Calculated properties

Zr₅₅Ir₃₇Ni₈ glass | DFT-r2SCAN (remark: a learned potential made the glass) | density ρ: 11.061 g/cm^3 | average atomic coordination: 12.053 | bond length averaged over all bonds: 2.997 Å | per-atom formation energy: -0.706 eV atom⁻¹
Cd₂Hg [I4/mmm] | DFT-PBEsol | density ρ: 10.83 g/cm^3 | energy relative to the most stable decomposition products: -3 meV atom⁻¹ | density of states at the Fermi energy: 0.28 per eV per atom
chalcopyrite lithium indium telluride | r2SCAN+rVV10 | density ρ: 4.77 g/cm^3 | energy relative to the most stable decomposition products: -33 meV atom⁻¹ | E_coh: 3.05 eV atom⁻¹; vs experiment: density = 4.87 g/cm³ (tetragonal)
amorphous 73.4HfO₂·12.7Nb₂O₅·7.6Y₂O₃·6.3La₂O₃ | r2SCAN+rVV10 (remark: a learned potential made the glass) | density ρ: 7.603 g/cm^3 | Young modulus: 117.154 GPa | cation coordination number (mean): 6.450 | bond length averaged over all bonds: 2.157 Å | per-atom formation energy: -3.577 eV atom⁻¹